Simulation summary

KSn4(PO4)3 in #161 by DFT-r2SCAN → shear modulus 15.4 GPa, Young's modulus 34.7 GPa, Poisson ratio 0.13, density 3.87 g/cm³, hydrostatic bulk modulus 15.4 GPa, universal anisotropy index 0.03; vs lab value: density = 3.999 g/cm³ (X-ray density, X-ray diffraction)
Ta2NbIn in #123 by DFT-r2SCAN → mean interband ε2 from 800 to 2500 nm 39
Ba2Au4Ga3Sn in P-4m2 by DFT-r2SCAN → permittivity at 633 nm (ε1) -12, permittivity at 633 nm (ε2) 22
Mg2HgZnS4 in #121, magnesium-on-zinc antisite, in the growth limit that most favours this defect by r2SCAN with HSE06 band edges (remark: further charges may be stable) → formation energy with Fermi level in mid gap 0.02 eV